DFT results

| Crystal | Space group | Method | Energy above hull [meV/atom] | Cohesive energy [eV/atom] | Density [g/cm³] |
|---|---|---|---|---|---|
| Na2Ti(PO4)2 | P-3 | r²SCAN | 16 | 5.44 | 2.78 |